K3BAs2 (C2/c) | evGW0 from r2SCAN | lowest direct quasiparticle bandgap at the evGW₀ level 3.32 eV